First-principles data

Within r²SCAN, Au2GePd3 in No. 65 is found to have an unscreened free-electron (Drude) plasma energy of 5.21 eV, a lowest principal unscreened plasma frequency of 4.71 eV, a LSPR quality factor −ε′/ε″ (λ = 633 nm) of 0.41, a percentage of solar radiation absorbed by an opaque slab of 35 %, a VLT (10 nm film) of 31 % and a hyperbolic spectral bandwidth Δ(ħω) of 0.00 eV.

AgAl2Zn6 in No. 12 was studied in r²SCAN, where its unscreened free-electron (Drude) plasma energy equals 6.94 eV, its lowest principal unscreened plasma frequency equals 6.58 eV, its lowest plasmon energy equals 12.44 eV, its LSPR quality factor −ε′/ε″ (λ = 633 nm) equals 0.11, its percentage of solar radiation absorbed by an opaque slab equals 31 % and its VLT (10 nm film) equals 10 %.

AuMo4Ta5 in No. 123 was studied in r²SCAN, where its unscreened free-electron (Drude) plasma energy equals 4.60 eV, its lowest principal unscreened plasma frequency equals 3.89 eV, its lowest plasmon energy equals 14.81 eV, its LSPR quality factor −ε′/ε″ (λ = 633 nm) equals 0.11, its percentage of solar radiation absorbed by an opaque slab equals 38 % and its VLT (10 nm film) equals 21 %.

V5Zn2C3 in R-3m was studied in r²SCAN, where its unscreened free-electron (Drude) plasma energy equals 2.28 eV, its lowest principal unscreened plasma frequency equals 1.75 eV, its lowest plasmon energy equals 13.26 eV, its percentage of solar radiation absorbed by an opaque slab equals 44 %, its VLT (10 nm film) equals 21 % and its hyperbolic spectral bandwidth Δ(ħω) equals 0.00 eV.

Within r²SCAN, Cu4Ge3SiSr2 in No. 115 is found to have an unscreened free-electron (Drude) plasma energy of 5.71 eV, a lowest principal unscreened plasma frequency of 4.60 eV, a lowest plasmon energy of 13.95 eV, a LSPR quality factor −ε′/ε″ (λ = 633 nm) of 1.0, a percentage of solar radiation absorbed by an opaque slab of 36 % and a VLT (10 nm film) of 48 %.

Ac2HgIr in No. 166 was studied in r²SCAN, where its unscreened free-electron (Drude) plasma energy equals 3.72 eV, its lowest plasmon energy equals 11.10 eV, its LSPR quality factor −ε′/ε″ (λ = 633 nm) equals 0.35, its percentage of solar radiation absorbed by an opaque slab equals 40 %, its VLT (10 nm film) equals 29 % and its hyperbolic spectral bandwidth Δ(ħω) equals 0.00 eV.

Within r2SCAN+rVV10, Ag3Pt3Te8 in No. 166 is found to have an unscreened free-electron (Drude) plasma energy of 2.72 eV, a lowest principal unscreened plasma frequency of 2.62 eV, a lowest plasmon energy of 16.25 eV, a percentage of solar radiation absorbed by an opaque slab of 53 %, a VLT (10 nm film) of 32 % and a hyperbolic spectral bandwidth Δ(ħω) of 0.00 eV.

Within r2SCAN+rVV10, ScSe5 in No. 63 is found to have an unscreened free-electron (Drude) plasma energy of 3.87 eV, a lowest principal unscreened plasma frequency of 0.24 eV, a lowest plasmon energy of 3.57 eV, an above-plasmon transparency window width of 0.00 eV, a LSPR quality factor −ε′/ε″ (λ = 633 nm) of 0.30 and a percentage of solar radiation absorbed by an opaque slab of 53 %.